Simulation summary

CsYbS₂ (R3̄m), (101̄1)-oriented surface, top layer half a plane of Cs, then S by r2SCAN+rVV10 -> displacement of surface cesium atoms away from the middle of the slab 0.39 Å
CuAlTeS (I2₁2₁2₁) by r²SCAN -> first-order pressure coefficient of the electronic gap 15.6 meV/GPa, calculated derivative of the band gap with respect to ln V -1.05 eV, calculated direct band gap deformation potential ∂Eg,dir/∂ln V -1.05 eV, bulk modulus B 67.3 GPa
Fe5Co4Pt (P4/mmm), +3.6% uniaxial strain along [001] by PET-OMat-S (machine-learned potential) -> strain-induced change in total energy 5.246 meV atom⁻¹, axial stress under uniaxial loading (tensile positive) 4.006 GPa
C₆H₂₂CuN₄O₈ (P1̄) by HSE -> maximum magnitude of the atomic-sphere moment μ(Cu) 0.70 μ_B
YAg (Pnma) by r²SCAN -> density of states at the Fermi level 0.77 per eV per atom
RhAs₂ (P2₁/c), P incorporated on the As sublattice, site 4e at 0.16 0.13 0.82, in the growth that favours it most by r2SCAN with HSE06 band edges -> defect formation energy at the valence band maximum (q = 0) 0.04 eV
Y₄IrS₃ (Cmmm) by rSCAN -> density of states N(E) averaged over approximately EF ± 0.2 eV 0.624 states/eV per atom
RbVBr₃ (P6₃/mmc) by HSE -> calculated smallest valence-to-conduction band separation at the same k-point 4.11 eV